r2SCAN gives TiAl$_{3}$N$_{4}$ [Pm-3m] a net moment of 0.03 μB/atom.
r2SCAN predicts that TiNi2Ru [P4/mmm] has a mean Bader basin volume (Ti) of 8.8 Å³, a mean Bader basin volume (Ni) of 12.2 Å³ and a mean Bader basin volume (Ru) of 16.2 Å³.
r2SCAN+rVV10 gives Pb3OSeS [P21/m, monoclinic] an electrons per atom (filled shells, Pb 6s) of 1.8, a band centre from the valence band top (filled shells, Pb 6s) of -7.12 eV, an electrons per atom (filled shells, Pb 6p) of 1.3, a band centre from the valence band top (filled shells, Pb 6p) of -3.05 eV, an electrons per atom (filled shells, O 2p) of 4.9 and a band centre from the valence band top (filled shells, O 2p) of -3.30 eV.
DD-RSH-CAM predicts that a molybdenum substitutional on tantalum (Mo_Ta) in BaTaF7 [Pa-3, cubic] has a transition level above valence band (+1/0) of 5.62 eV, a transition level below conduction band (+1/0) of 6.09 eV, a transition level above valence band (0/-1) of 7.13 eV and a transition level below conduction band (0/-1) of 4.58 eV.
r2SCAN + spin-orbit coupling gives electrons in Sr2ZnGe2OS6 [P-421m] a Seebeck coefficient at 300 K (doping 1e+18 per cm³) of -340 μV/K, a Seebeck coefficient at 300 K (doping 1e+19 per cm³) of -159 μV/K, a Seebeck coefficient at 300 K (doping 1e+20 per cm³) of -70 μV/K and a Seebeck coefficient at 300 K (doping 1e+21 per cm³) of -26 μV/K.
LDA predicts that SnIBr2 [C2/m] has a volume of 35.7 Å³/atom.
SOGGA gives Pt substituting for Ni in Ni3Si [Pm-3m] (1 in 24) (remark: doubtful: it includes the strain energy of another functional's geometry) a substitution energy of 0.20 eV.
HSE06 predicts that MnZnS$_{2}$ [I-42d] has a calculated least direct gap of 3.59 eV, a density of 3.64 g/cm³ and an energy above competing phases of 9 meV/atom.
r2SCAN gives Y$_{5}$Ca$_{3}$ [P4/mmm] (remark: metallic, and in good metals electrons carry most of the heat) a bulk over shear modulus of 1.41, a longitudinal sound speed of 4.18 km/s, a transverse sound speed of 2.52 km/s, a mean sound speed of 2.79 km/s, a Debye temperature of 250 K and a minimum lattice thermal conductivity of 0.46 W/(m K).
HSE06 predicts that CsO$_{3}$Br [R3m] has a calculated smallest direct gap of 5.928 eV.
r2SCAN predicts that IrRhBaP$_{2}$ [I-4m2] (remark: metallic, and in good metals electrons carry most of the heat) has an electronic thermal conductivity by Wiedemann Franz at 300 K of 21 W/(m K), a bulk over shear modulus of 1.86, a longitudinal sound speed of 4.65 km/s, a transverse sound speed of 2.60 km/s, a mean sound speed of 2.90 km/s, a Debye temperature of 318 K and a minimum lattice thermal conductivity of 0.75 W/(m K).
r2SCAN+rVV10 predicts that Hg$_{2}$MgBr$_{6}$ [C2/m] has an energy of formation of -0.89 eV/atom.